Simulation summary

| Crystal | Space group | Theory | Result |
|---|---|---|---|
| CoHPO4·H2O | R-3 | HSE06 | calculated minimum direct energy gap 4.85 eV |
| monoclinic NiH₄I₂O₁₀·6H₂O | P2₁/c | r2SCAN+rVV10 | calculated minimum direct energy gap 1.62 eV; calculated electronic band gap Eg with SOC included 1.59 eV |
| tetragonal Tl₂RuOF₅ | I4mm | HSE06 | calculated minimum direct energy gap 2.67 eV |
| rhombohedral Ca₂RuO₃(OH)₃ | R3 | HSE06 | calculated minimum direct energy gap 3.07 eV |